ScInN₂ (P-4m2, No. 115) was studied in rSCAN, where its InN–ScN mixing energy (F-43m endmembers as reference) equals 1.738 meV atom⁻¹.